Computed values

- HfZrC (F-43m, cubic): r²SCAN conventional cell volume (Z = 16) 814.1 Å³
- rock-salt ScAs: r²SCAN volume of the conventional unit cell (Z = 4) 164.1 Å³